At the r2SCAN+rVV10 level, SO3 [P21/c] shows a total magnetic moment of 0.00 μB per formula unit.

At the r²SCAN level, RbAlF4 [Ima2] shows a total magnetic moment of 0.00 μB per formula unit.

According to PBE+U, Sr5Mn2CrO10 [I4/mmm] (remark: another spin order may be lower) has a total magnetic moment of 2.90 μB per formula unit.

According to r²SCAN, Sc10C3Bi4 [I4/mmm] has a total magnetic moment of 0.00 μB per formula unit.

At the PBE level, NaBaBi [P63mc] shows a total magnetic moment of 0.00 μB per formula unit.

At the r2SCAN+rVV10 level, Cs2Te5 [Cmcm] shows a total magnetic moment of 0.00 μB per formula unit.

At the r²SCAN level, IrCu8 [P-31m] shows a total magnetic moment of 0.00 μB per formula unit.

At the r2SCAN+rVV10 level, In3W2Se7 [P-6] shows a total magnetic moment of 0.00 μB per formula unit.

According to PBEsol, Co2Pd2Fe [R3m] (remark: another spin order may be lower) has a total magnetic moment of 6.69 μB per formula unit.

According to r²SCAN, CoPtCu2 [Cmmm] (remark: another spin order may be lower) has a total magnetic moment of 2.22 μB per formula unit.

According to PBEsol, NbWCo2BC [Pmc21] has a total magnetic moment of 0.00 μB per formula unit.

According to r²SCAN, SrRu2Si [P21/m] has a total magnetic moment of 0.00 μB per formula unit.

At the PBE level, CePrH4 [R-3m] (remark: another spin order may be lower) shows a total magnetic moment of 2.27 μB per formula unit.

According to r²SCAN, V3MoO6 [R32] (remark: the magnetic order is undecided) has a total magnetic moment of 4.0 μB per formula unit.

At the revTPSS level, TiWCu [P4/nmm] shows a total magnetic moment of 0.00 μB per formula unit.

According to r²SCAN, Sr4Te3 [Pm-3m] has a total magnetic moment of 0.00 μB per formula unit.

According to r²SCAN, MgNiHg4 [Cmmm] has a total magnetic moment of 0.00 μB per formula unit.

At the PBEsol level, Pb2CuWO6 [I4/m] (remark: another spin order may be lower) shows a total magnetic moment of 0.77 μB per formula unit.

According to r²SCAN, CaPt3O7 [R-3] has a total magnetic moment of 0.00 μB per formula unit.

According to r2SCAN+rVV10, CsRbSn2I6 [Pmn21] has a total magnetic moment of 0.00 μB per formula unit.

At the PBEsol level, Co3FeNi4 [Cm] (remark: another spin order may be lower) shows a total magnetic moment of 9.95 μB per formula unit.

At the r²SCAN level, CaCd(SO4)2 [I-4m2] shows a total magnetic moment of 0.00 μB per formula unit.

At the PBE level, TmSb [P63/mmc] (remark: another spin order may be lower) shows a total magnetic moment of 1.51 μB per formula unit.

At the r2SCAN+rVV10 level, Th2OsCl2 [P-3m1] shows a total magnetic moment of 0.00 μB per formula unit.

At the r²SCAN level, rock-salt GdN shows a total magnetic moment of 7.00 μB per formula unit.

At the r²SCAN level, FeNi2Cu [P4/mmm] shows a total magnetic moment of 4.6 μB per formula unit.

At the HSE12s level, NpPt2 [Fd-3m] (remark: another spin order may be lower) shows a total magnetic moment of 4.05 μB per formula unit.

According to PBEsol+SOC, TaMoFe4 [P-3m1] (remark: doubtful) has a total magnetic moment of 1.77 μB per formula unit.

At the r²SCAN level, KTlZnB2O5 [P-1] shows a total magnetic moment of 0.00 μB per formula unit.

According to r²SCAN, VReTcP [I-4] has a total magnetic moment of 0.00 μB per formula unit.

At the r²SCAN level, ZnIn6Pb4 [I4/mmm] shows a total magnetic moment of 0.00 μB per formula unit.

According to HISS, USbS [I4/mmm] (remark: other calculations of this phase find no net moment) has a total magnetic moment of 2.48 μB per formula unit.